Calculated properties

Compound, Symmetry, Functional, Remark, Result
AgCuGa4Ni6, No. 139, HSE06, -, volume of the conventional unit cell 293.3 Å³; number of atoms in the cell 24
Sr2BiUTe2, C2/m, PBE, -, volume of the conventional unit cell 868.8 Å³; number of formula units Z 4
Zr2Al, I4/mcm, EAM (force field), doubtful: it relaxed to a cell whose proportions differ from the given one's by over 8%, volume of the conventional unit cell 256.3 Å³; number of formula units Z 4
BaPtS, No. 62, PBE, -, volume of the conventional unit cell 338.3 Å³; number of atoms in the cell 12; volume per atom 28.19 Å³
Ga2InO6Sc, No. 146, PBEsol, -, "volume of the conventional unit cell (hexagonal axes, 30 atoms) 328.1 Å³"
GaOSc2Zr, No. 123, r²SCAN, -, volume of the conventional unit cell (Z = 1) 83.05 Å³
Mn3PtNi2, Pmma, PBEsol, -, volume of the conventional unit cell 153.2 Å³; number of formula units Z 2; volume per atom 12.76 Å³
MoO7Sn2, No. 14, r2SCAN+rVV10, -, volume of the conventional unit cell (80 atoms) 978.4 Å³
InBiOTe, P4/nmm, PBEsol, -, volume of the conventional unit cell 187.6 Å³; number of atoms in the cell 8
AlGaIrRu, No. 216, r²SCAN, -, volume of the conventional unit cell (Z = 4) 214.9 Å³; volume per atom 13.43 Å³
Mg6OSe5, No. 157, BLYP, -, volume of the conventional unit cell (Z = 1) 296.6 Å³
Fe2Ir2MnPt, No. 12, r²SCAN, -, volume of the conventional unit cell 332.6 Å³; number of atoms in the cell 24